Simulation summary

| Crystal | Symmetry | Theory | Maximum altermagnetic spin splitting [eV] | Mean altermagnetic band splitting [eV] | Energy gain of the most stable altermagnetic configuration over the lowest non-altermagnetic one [meV per magnetic atom] |
|---|---|---|---|---|---|
| Mn2VI6 | Pnnm | r2SCAN+U+rVV10 | 0.23 | 0.032 | 1.7 |